DFT results

Ag2S2SnTe (Cmc21, orthorhombic) / r²SCAN+rVV10 and r²SCAN / C11 66.6 GPa / C12 40.4 GPa / C13 42.7 GPa / C22 64.1 GPa / C23 43.3 GPa / C33 83.0 GPa
AlSi4Y4 (C2/m, monoclinic) / r²SCAN / imaginary part of the interband dielectric function at 0.5 eV 52 / imaginary part of the interband dielectric function at 0.75 eV 24 / imaginary part of the interband dielectric function at 1 eV 15 / imaginary part of the interband dielectric function at 1.25 eV 17 / imaginary part of the interband dielectric function at 1.5 eV 17 / imaginary part of the interband dielectric function at 2 eV 18
delafossite AgInO2 (R-3m), -3% biaxial strain in the (11-20) plane, other dimensions held / GGA-PBEsol / electron effective mass m* 0.35 m₀
FeMnTaTi (F-43m, cubic) / r²SCAN / electronic density of states N(EF) with SO coupling 0.20 per eV per atom / cohesive energy with SOC 5.16 eV atom⁻¹
NiSbSr (P-6m2, hexagonal) / r²SCAN+rVV10 / electronic DOS at the Fermi energy 0.66 per eV per atom
Ru4Rh2Pt3 (C2/m) / r²SCAN / Ru 4d contribution to N(EF) in states per eV per Ru atom 1.03 / Rh 4d contribution to N(EF) in states per eV per Rh atom 0.97 / Pt 5d contribution to N(EF) in states per eV per Pt atom 0.70
AgGe2MgO6 (C2/c, monoclinic) / r²SCAN / number of 2p electrons per oxygen atom in filled states 5.1 / oxygen 2p band centre (filled states only, valence band top at zero) -3.39 eV
InRbTe2 (I4/mcm, tetragonal) / r²SCAN+rVV10 / In quadrupolar coupling constant CQ (absolute value) 51.7 MHz / highest pure quadrupole resonance frequency of indium 8.62 MHz / electric field gradient (EFG) Vzz at tellurium nuclei -38.0 ×10²¹ V/m² / asymmetry parameter η of the Te EFG tensor 0.42